Calculated properties

At the Boltzmann equation in r2SCAN+U level, NiTeO<sub>4</sub> (P2<sub>1</sub>/c) (temperature: 300, grain: 20) shows a mean relative phonon linewidth at 300 K (BTE, r2SCAN+U) of 0.91 % and a relative contribution of phonon coherences to the lattice thermal conductivity at 300 K (BTE, r2SCAN+U) of 1.13 %.